Simulation summary

tetragonal VNi7As2 [I4/mmm, No. 139] by r2SCAN → unit cell volume 246.0 Å³, number of formula units Z 2
wurtzite ZnSe [P63mc, No. 186] by PBE → unit-cell volume (Z = 2) 94.26 Å³
monoclinic GaAlPAs [Cm, No. 8] by GFN1-xTB (tight binding) → unit cell volume 177.4 Å³, number of formula units Z 2
orthorhombic TaIr2WO8 [Cmm2, No. 35] by r2SCAN → conventional cell volume 272.2 Å³, number of formula units Z 2, volume per atom 11.34 Å³
triclinic NaMoSeS [P-1, No. 2] by r2SCAN+rVV10 → cell volume V 295.4 Å³, number of formula units Z 4
cubic Cu6SnTeS8 [F-43m, No. 216] by MACE-MPA-0 (machine-learned potential) → unit-cell volume (64 atoms) 1311 Å³
orthorhombic NaMn2O3(OH) [Cmc21, No. 36] by r2SCAN+U+rVV10 → conventional cell volume 314.2 Å³, number of formula units Z 4
orthorhombic Hf3ZrN4 [Pmm2, No. 25] by r2SCAN+rVV10 → unit-cell volume 92.75 Å³, number of formula units Z 1
triclinic Pd2Au8InSn [P-1, No. 2] by r2SCAN → cell volume 213.0 Å³, number of formula units Z 1
tetragonal LuNbO4 [P-4m2, No. 115] by PET-MAD-S 1.6 (machine-learned potential) → unit cell volume (6 atoms) 66.20 Å³
FeCo3S8 [R-3] by PBE → unit cell volume (hexagonal axes) 492.6 Å³, number of formula units Z 3, volume per atom 13.68 Å³
orthorhombic Na2HgSiO4 [C2221, No. 20] by r2SCAN → conventional cell volume (32 atoms) 461.5 Å³, volume per atom 14.42 Å³
SiSn [P63mc] by AM05 → cell volume 108.0 Å³, number of formula units Z 2
CsCl-type ZrCo by r2SCAN → cell volume V (2 atoms) 33.06 Å³
trigonal Zn6Se2STe3 [P31m, No. 157] by AM05 → volume of the conventional unit cell 305.4 Å³, number of atoms in the cell 12
rhombohedral KInI3 [R-3, No. 148] by PBEsol → conventional cell volume (hexagonal axes, 30 atoms) 1281 Å³
chalcopyrite BeSiAs2 by PBEsol+D3(BJ) → cell volume 293.2 Å³, number of atoms in the cell 16
monoclinic SrAuSbTe3 [P21/m, No. 11] by PBEsol → volume of the conventional unit cell (12 atoms) 364.0 Å³
trigonal NiAu2CuIn2 [P3m1, No. 156] by PBEsol → volume of the unit cell (6 atoms) 97.32 Å³, volume per atom 16.22 Å³
4H-BaCrO3 by r2SCAN → unit cell volume (Z = 4) 255.8 Å³
hexagonal YbCdGe [P-62m, No. 189] by r2SCAN → unit cell volume (Z = 3) 200.2 Å³
triclinic Zn6Ga2Al [P-1, No. 2] by r2SCAN → unit-cell volume 137.3 Å³, number of formula units Z 1
RhBiSe [P213] by r2SCAN → volume of the conventional unit cell (12 atoms) 254.8 Å³, volume per atom 21.24 Å³
orthorhombic LaScNb2Si2 [Ima2, No. 46] by r2SCAN → volume of the unit cell (Z = 8) 1013 Å³, volume per atom 21.11 Å³